Formula & Space group & Method & Lowest direct exciton binding energy [eV] & Energy of the lowest optically active exciton [eV] & n$_{BSE}$(589 nm) \\
\hline
Ag₂BeBr₄ & I4̄2m, tetragonal & HSE06+BSE & 0.497 & 3.310 & 2.014 \\